Crystal  Symmetry  Theory  States at the Fermi level [per eV per atom]
Fe$_{2}$MoRh$_{5}$  I4/mmm  r²SCAN  0.65
Ga$_{3}$Sn$_{2}$Y$_{3}$Zn  P-62m  r²SCAN  0.37
Au$_{2}$Sb$_{2}$Sr  P4/nmm  r2SCAN+rVV10  0.33
CuMg$_{3}$S$_{8}$Sn$_{2}$  Imm2  r²SCAN  0.36
Pt2Cu3  R-3m  r²SCAN  0.36
CoPt$_{2}$Zn  Pmmm  r²SCAN  0.36
BaSr3Nb4O12  P4/mmm  r²SCAN  0.25
As$_{2}$Cu$_{2}$La  P4/nmm  r²SCAN  0.18
ordered Sc$_{2}$Te$_{0.5}$Se$_{0.5}$  P2$_{1}$/m  r²SCAN  0.65
Pt4GaSb  P4/mmm  r²SCAN  0.29
AgGa$_{3}$La$_{2}$Zn$_{4}$  P-4m2  r²SCAN  0.36
La6Ge2SeS3  C2/m  r2SCAN+rVV10  0.34
AgAuY$_{2}$  P4/mmm  r²SCAN  0.54
CaPd$_{4}$Sb$_{2}$  P4$_{2}$/mnm  r²SCAN  0.50
Mn2Pd3Sb  P-3m1  r²SCAN  0.37
In$_{2}$La$_{2}$Zn  C2/m  r²SCAN  0.50